Computed values

| Crystal | Symmetry | Case | Functional | Longitudinal (P-wave) modulus fed into AMSET [GPa] |
|---|---|---|---|---|
| IrZnIn2 | P42/mnm | temperature: 600, bands: hse06, carriers: holes, doping: 19 | strained cells' stresses (r²SCAN) | 187 |
| MoO3 | Pc | temperature: 900, bands: hse06, carriers: electrons, doping: 19 | strained cells' stresses (r²SCAN) | 77 |
| Zr3N4 | Pnma | - | strained cells' stresses (r²SCAN) | 334 |
| K2SnO3 | Pnma | - | strained cells' stresses (r²SCAN+rVV10) | 89 |
| Rb2CuTaTe4 | Fddd | - | strained cells' stresses (r²SCAN+rVV10) | 26 |
| zinc blende GaSb | - | - | strained cells' stresses (r²SCAN+rVV10) | 102 |
| MgCd2Sb6 | I4122 | temperature: 600, bands: hse06, carriers: holes, doping: 19 | strained cells' stresses (r²SCAN+rVV10) | 56 |
| ZrSnSe4 | Imm2 | - | strained cells' stresses (r²SCAN) | 38 |
| chalcopyrite MgSnP2 | - | temperature: 900, carriers: electrons, doping: 19 | DFT-r2SCAN | 102 |
| stannite-type Cu2HgSiTe4 | - | temperature: 900, bands: hse06, carriers: electrons, doping: 19 | strained cells' stresses (r²SCAN) | 86 |
| Zn2TaN3 | Cmc21 | temperature: 900, carriers: electrons, doping: 19 | DFT-r2SCAN | 237 |
| TiO2(B) | C2/m | temperature: 300, bands: hse06, carriers: holes, doping: 19 | strained cells' stresses (r²SCAN) | 289 |